First-principles data

compound; space group; functional; remark; Pugh ratio (K/G); longitudinal sound velocity v_L [km s⁻¹]; transverse elastic wave velocity v_t [km s⁻¹]; Debye sound velocity v_D [km s⁻¹]; T_D [K]; minimum phonon thermal conductivity [W/(m·K)]
TiPt5Al; P4/mmm, tetragonal; r²SCAN; metallic, and in good metals electrons carry most of the heat; 2.12; 4.70; 2.53; 2.82; 336; 0.87
Co2(TeO3)F2; Pnma, orthorhombic; r2SCAN+U; -; 1.87; 5.05; 2.82; 3.14; 402; 1.1